Simulation summary

* trigonal HfTa₂Cr₈Al (space group P3m1, trigonal), neutral point defect V_Ta (next to 3 Al, 12 Cr and 1 Ta), periodic cell with 36 atoms: r²SCAN density of states within about 0.4 eV of the Fermi level 0.851 states/eV per atom
* HfTaNb2Ni4Si8 (space group I4mm), no spin: OFR2 density of states within about 0.4 eV of the Fermi level 0.585 states/eV per atom
* orthorhombic Ni₆Cu₇Al (space group Amm2, orthorhombic), point defect Zn_Ni (site 1 of 6), 16.7% Zn doping: GGA-PBEsol density of states within about 0.4 eV of the Fermi level 0.848 states/eV per atom, net spin moment of the cell 0.000 μB, largest spin moment on one atom 0.000 μB
* L12 Ni₃Ge, point defect As_Ge, 12.5% As doping: GGA-PBEsol (remark: doubtful: the average over energy may be far from the value at the Fermi level itself, and can even change the other way) density of states within about 0.4 eV of the Fermi level 0.634 states/eV per atom
* monoclinic Mo₃Ge₄Si₂ (space group C2/m, monoclinic), neutral point defect V_Mo (next to 5 Ge and 5 Si), periodic cell with 27 atoms: r²SCAN density of states within about 0.4 eV of the Fermi level 0.173 states/eV per atom
* tetragonal Ca₂CuN₂ (space group I4/mmm, tetragonal): HSE06 density of states within about 0.4 eV of the Fermi level 0.501 states/eV per atom
* Sr3Rh7Cu2 (space group R-3m): optB88-vdW density of states within about 0.4 eV of the Fermi level 1.189 states/eV per atom
* InGaAlSb3 (space group Amm2), Si substituting for Al, 1 in 4: GGA-PBEsol density of states within about 0.4 eV of the Fermi level 0.347 states/eV per atom
* tetragonal NbGeSe (space group P4/nmm, tetragonal): optB88-vdW (remark: doubtful: the cells may differ in a second way, such as a distortion that only some of them made, so their differences needn't come from the stated change) density of states within about 0.4 eV of the Fermi level 0.548 states/eV per atom
* Nb3Au (space group Pm-3n): HSE06 density of states within about 0.4 eV of the Fermi level 1.030 states/eV per atom
* orthorhombic Ta₃B₄ (space group Immm, orthorhombic), point defect Bi_Ta (7-fold site), substituted fraction x = 1/15: GGA-PBEsol density of states within about 0.4 eV of the Fermi level 0.283 states/eV per atom
* rhombohedral Pt₅Pd₃ (space group R-3m, rhombohedral): vdW-DF3-opt1 density of states within about 0.4 eV of the Fermi level 1.612 states/eV per atom
* cubic Ag₈BC₃ (space group Pm-3m, cubic): HISS density of states within about 0.4 eV of the Fermi level 0.392 states/eV per atom
* orthorhombic ordered HfTa₀.₅Nb₀.₅Ge (space group Immm, orthorhombic): GGA-PBEsol density of states within about 0.4 eV of the Fermi level 0.482 states/eV per atom, highest zone-centre vibration of the computed cell 283.9 cm⁻¹
* orthorhombic AgNiPtO₄ (space group Imma, orthorhombic), neutral point defect V_Ag, periodic cell with 28 atoms: AM05 density of states within about 0.4 eV of the Fermi level 0.311 states/eV per atom, spin polarisation near the Fermi level 54.52 %, net spin moment of the cell 3.013 μB, largest spin moment on one atom 0.608 μB
* tetragonal ScZr₉In₂ (space group P4/mmm, tetragonal), point defect Mg_In, substituted fraction x = 1/8: r2SCAN+SOC density of states within about 0.4 eV of the Fermi level 1.038 states/eV per atom
* RhPd3As8 (space group R-3), Au substituting for Pd, 1 in 6: MS0 density of states within about 0.4 eV of the Fermi level 0.251 states/eV per atom
* tetragonal PtPdAgGa (space group P4mm, tetragonal), point defect Zn_Pt, 25% Zn doping: LDA density of states within about 0.4 eV of the Fermi level 0.315 states/eV per atom
* orthorhombic Y₂RuNiGa₄ (space group Amm2, orthorhombic), neutral point defect Hᵢ, periodic cell with 32 atoms: HSE12s density of states within about 0.4 eV of the Fermi level 0.463 states/eV per atom
* NbMoAs4 (space group P2/m): rSCAN density of states within about 0.4 eV of the Fermi level 0.340 states/eV per atom
* monoclinic Sc₆SiAs₂Se₃ (space group C2/m, monoclinic), neutral point defect V_As, periodic cell with 36 atoms: BEEF-vdW density of states within about 0.4 eV of the Fermi level 0.408 states/eV per atom
* trigonal VS₂ (space group P-3m1, trigonal): r2SCAN+D3(BJ) density of states within about 0.4 eV of the Fermi level 0.612 states/eV per atom
* tetragonal Zr₂FePd (space group P4/mmm, tetragonal), 120° spin spiral: WC density of states within about 0.4 eV of the Fermi level 1.028 states/eV per atom
* trigonal BaAuP (space group P-3m1, trigonal), neutral point defect V_P, periodic cell with 54 atoms: r2SCAN+SOC density of states within about 0.4 eV of the Fermi level 0.212 states/eV per atom
* tetragonal Zr₂VSi₂ (space group P4/mbm, tetragonal), neutral antisite vanadium on the silicon sublattice, periodic cell with 30 atoms: GGA-PBEsol density of states within about 0.4 eV of the Fermi level 0.778 states/eV per atom
* tetragonal ordered CuGa₀.₅Al₁.₅ (space group P-4m2, tetragonal), point defect Au_Cu, substituted fraction x = 1/8: BEEF-vdW density of states within about 0.4 eV of the Fermi level 0.305 states/eV per atom
* Ir3Cu (space group P4/mmm): r2SCAN+SOC density of states within about 0.4 eV of the Fermi level 0.769 states/eV per atom
* orthorhombic ordered LaPtSb₀.₂₅P₀.₇₅ (space group Imm2, orthorhombic), at the lattice parameters of La₄Pt₄SbAs₃: GGA-PBEsol density of states within about 0.4 eV of the Fermi level 0.406 states/eV per atom
* monoclinic HfTi₂Zn₂Al₂ (space group Cm, monoclinic), ordered, space group Cm, 50% unlike pairs: HSE12s density of states within about 0.4 eV of the Fermi level 0.551 states/eV per atom
* tetragonal Y₂ZrSb₃ (space group I4/mmm, tetragonal), point defect P_Sb (next to 2 Y and 4 Zr), substituted fraction x = 1/15: HSE06 density of states within about 0.4 eV of the Fermi level 0.199 states/eV per atom
* cubic Sr₃InO (space group Pm-3m, cubic), point defect Cd_In, substituted fraction x = 1/8: GGA-PBEsol density of states within about 0.4 eV of the Fermi level 0.659 states/eV per atom
* rhombohedral Tl₂InTiCl₆ (space group R-3, rhombohedral), point defect I_Cl, substituted fraction x = 1/18: GGA-PBEsol density of states within about 0.4 eV of the Fermi level 0.406 states/eV per atom, spin polarisation near the Fermi level 94.80 %, net spin moment of the cell 3 μB, largest spin moment on one atom 0.862 μB